DFT results

Formula & Symmetry & Case & Theory & Result \\
\hline
orthorhombic RbZnNpTe$_{3}$ (rubidium zinc neptunium telluride) & Cmcm, No. 63 & - & r2SCAN+rVV10 & electron mass (along a) 0.17 m_e; electron mass (along c) 1.1 m_e; electron mass (along b) 2.1 m_e \\
Mg2SnSiAs4 & I-4 & (110) surface, ending in MgSiAs2 over As, from the bulk band edges & HSE06 & surface ionization energy 5.66 eV \\
PtSe & P42/mmc & at 300 K & r²SCAN & median free path (heat carriers) 180 nm; median speed (heat carriers) 2.3 km/s; median lifetime (heat carriers) 70 ps \\
orthorhombic LuSc$_{3}$S$_{3}$O$_{4}$ & Amm2, No. 38 & - & MACE-MPA-0+D3(BJ) (machine-learned potential) & bulk modulus 103 GPa \\